CuAl2-type iron distannide (FeSn2) (-2.4% biaxial strain in the (001) plane, other dimensions held) was studied in PBEsol+DMFT, where its electronic specific heat coefficient equals 35.70 mJ/(mol K²). calcium cobalt carbide (Ca3CoC4) [C2/m] was studied in PBEsol+DMFT, where its electronic specific heat coefficient equals 18.016 mJ/(mol K²). Within PBEsol+DMFT, Cu5Ni3 [Cmmm] is found to have an electronic specific heat coefficient of 23.496 mJ/(mol K²). Within PBEsol+DMFT, TiMnFeAl intermetallic [F-43m] is found to have an electronic specific heat coefficient of 45.20 mJ/(mol K²).